Simulation summary

At the r²SCAN level, La2Ti4O11 (C2/c) shows a Cv (T = 50 K) of 46 J/(mol K), a Cv (T = 100 K) of 128 J/(mol K), a Cv (T = 200 K) of 253 J/(mol K), a Cv (T = 298 K) of 321 J/(mol K), a Cv (T = 600 K) of 393 J/(mol K) and a Cv (T = 1000 K) of 411 J/(mol K).
According to r²SCAN, HfMnGe2 (Pbam) has a hull distance of 11 meV/atom, a cohesive energy of 4.80 eV per atom, a DOS at E_F of 0.38 per eV per atom, a bare linear specific-heat coefficient γ_b of 3.56 mJ/(mol K²), a crystal density of 9.82 g/cm³ and a formation energy E_f calculated with spin–orbit coupling (SOC) of -0.462 eV per atom.
At the r²SCAN level, ScGaO3 (C2/c) shows a V(300 K) of 11.85 Å³/atom, a ρ(300 K) of 4.56 g/cm³, a static bulk modulus B_0 of 166 GPa, a bulk modulus B at 0 K of 163 GPa, a bulk modulus B at room temperature of 162 GPa and an isobaric heat capacity at room temperature of 93.5 J/(mol K).
At the PBEsol+DMFT level, TaMoCo₃Al₃ (Pmm2) shows a γ_el of 47.456 mJ/(mol K²).
At the r²SCAN+rVV10 level, Bi4MgTe7 (P-3m1) shows a Cv (T = 50 K) of 178 J/(mol K), a Cv (T = 100 K) of 256 J/(mol K), a Cv (T = 200 K) of 287 J/(mol K), a Cv (T = 298 K) of 294 J/(mol K), a Cv (T = 600 K) of 298 J/(mol K) and a Cv (T = 1000 K) of 299 J/(mol K).
At the r²SCAN level, Nd₂MoO₄(SeO₃)₂ (P1̄) shows a phonon contribution to the entropy (T = 50 K) of 27 J/(mol K), a phonon contribution to the entropy (T = 100 K) of 94 J/(mol K), a phonon contribution to the entropy (T = 200 K) of 225 J/(mol K), a phonon contribution to the entropy (T = 298 K) of 328 J/(mol K), a phonon contribution to the entropy (T = 600 K) of 552 J/(mol K) and a phonon contribution to the entropy (T = 1000 K) of 734 J/(mol K).
According to r²SCAN, FeNi₅Cu₂ (I4/mmm) has a hull distance of 32 meV/atom, a cohesive energy of 4.50 eV per atom, a DOS at E_F of 0.53 per eV per atom, a bare linear specific-heat coefficient γ_b of 10.00 mJ/(mol K²) and a crystal density of 9.08 g/cm³.
At the r²SCAN level, PdPt₂AuO₆ (Cmmm) shows a hull distance of 60 meV/atom, a cohesive energy of 4.06 eV per atom, a DOS at E_F of 0.13 per eV per atom, a bare linear specific-heat coefficient γ_b of 3.0 mJ/(mol K²), a crystal density of 11.15 g/cm³ and a formation energy E_f calculated with spin–orbit coupling (SOC) of -0.480 eV per atom.
According to r²SCAN, AgIn2 with Au on 2 of 8 Ag sites has a volume change vs. the unreacted elements of -4.12 %, a formation energy relative to the pure elements of -0.0858 eV/atom and a formation energy relative to competing phases of 0.0250 eV/atom.
At the PBEsol+DMFT level, FeSi2 (P4/mmm) shows a γ_el of 2.547 mJ/(mol K²).
In experiments on ZrNi (B33 (CrB type), Cmcm), the cohesive energy is 5.88 eV per atom. In experiments on ZrNi (CrB type, Cmcm), the Sommerfeld coefficient is 4 mJ/(mol K²). According to r²SCAN, ZrNi (Pmma) has a hull distance of 75 meV/atom, a cohesive energy of 5.55 eV per atom, a DOS at E_F of 0.53 per eV per atom, a bare linear specific-heat coefficient γ_b of 2.48 mJ/(mol K²) and a crystal density of 7.57 g/cm³.
At the r²SCAN level, Cu₉Ga₂Al (P4/mmm) shows a hull distance of 9 meV/atom, a cohesive energy of 3.82 eV per atom, a DOS at E_F of 0.29 per eV per atom, a bare linear specific-heat coefficient γ_b of 8.3 mJ/(mol K²) and a crystal density of 8.44 g/cm³.
At the r²SCAN level, HoPO₄ (I4₁/amd) shows a phonon contribution to the entropy (T = 50 K) of 5.4 J/(mol K), a phonon contribution to the entropy (T = 100 K) of 22.8 J/(mol K), a phonon contribution to the entropy (T = 200 K) of 63.0 J/(mol K), a phonon contribution to the entropy (T = 298 K) of 98.4 J/(mol K), a phonon contribution to the entropy (T = 600 K) of 178.8 J/(mol K) and a phonon contribution to the entropy (T = 1000 K) of 249.0 J/(mol K).
According to r²SCAN, Mg₃Zn₅Ga₂ (C2/c) has a hull distance of 131 meV/atom, a cohesive energy of 1.83 eV per atom, a DOS at E_F of 0.27 per eV per atom, a bare linear specific-heat coefficient γ_b of 6.3 mJ/(mol K²) and a crystal density of 5.20 g/cm³.
At the r²SCAN level, La2CuZn16 (R3m) shows a hull distance of 18 meV/atom, a cohesive energy of 2.14 eV per atom, a DOS at E_F of 0.31 per eV per atom, a bare linear specific-heat coefficient γ_b of 13.7 mJ/(mol K²) and a crystal density of 7.51 g/cm³.
According to a learned potential, harmonic, at constant volume, on a structure that the potential relaxed and DFT didn't, Na2MgMnF6 (Pna21) has a harmonic phonon heat capacity at 298 K calculated with a machine-learned potential of 215 J/(mol K).